Simulation summary

* monoclinic RhPd3Si4 (Pm, no. 6): r2SCAN meta-GGA calculated electronic band gap 0.0 eV
* orthorhombic La2MgIn (Pmmm, no. 47): r2SCAN meta-GGA calculated electronic band gap 0.0 eV
* monoclinic Bi3SbS3Te3 (Pm, no. 6): r2SCAN+D3(BJ) calculated electronic band gap 0.7 eV
* triclinic InSbS4 (P-1, no. 2), with the lattice vectors of InSbSe4: HSE06 hybrid DFT calculated electronic band gap 0.0 eV
* Cs2RaP2O6 (R-3m): HSE06 hybrid DFT calculated electronic band gap 5.8 eV
* hexagonal KAs4O6Br (P6/mmm, no. 191): r2SCAN0 calculated electronic band gap 5.3 eV
* monoclinic Mg2Si2As3P (C2, no. 5): GW (G₀W₀@r2SCAN) calculated electronic band gap 2.1 eV
* monoclinic SrCaSn2Br8 (P2/m, no. 10): r2SCAN+rVV10 calculated electronic band gap 2.8 eV
* rhombohedral CsLi6IrO6 (R-3m, no. 166): HSE06 hybrid DFT calculated electronic band gap 1.7 eV
* tetragonal LuTaO4 (I41/a, no. 88): HSE06 hybrid DFT calculated electronic band gap 6.0 eV
* monoclinic U2CmO6 (Cc, no. 9): HSE06 hybrid DFT calculated electronic band gap 1.6 eV
* orthorhombic SiC (Imm2, no. 44), at a pressure of 5 GPa: GW (G₀W₀@HSE06) calculated electronic band gap 1.4 eV; vs expt.: SiC (2H, P63mc) at ambient pressure: band gap = 3.33 eV (indirect)
* orthorhombic InSbSe (Pbam, no. 55): G0W0 with spin-orbit coupling calculated electronic band gap 1.2 eV
* L10 AuCu (P4/mmm), +0.8% uniaxial strain along [110]: HSEsol calculated electronic band gap 0.0 eV
* tetragonal GaAl2P2Sb (I-4m2, no. 119): HLE16 calculated electronic band gap 1.7 eV
* rhombohedral Mo7Co6 (R-3m, no. 166), uniaxial strain ∥ [1-100]: +4.5%: HSE06 hybrid DFT calculated electronic band gap 0.0 eV